Calculated properties

MEAM (force field) gives Mn2Fe4Co in R3m a conventional cell volume (hexagonal axes) of 248.9 Å³ and a number of formula units Z of 3.
r2SCAN+rVV10 gives YCCl in C2/m a volume of the unit cell of 240.5 Å³, a number of atoms in the cell of 12 and a volume per atom of 20.04 Å³.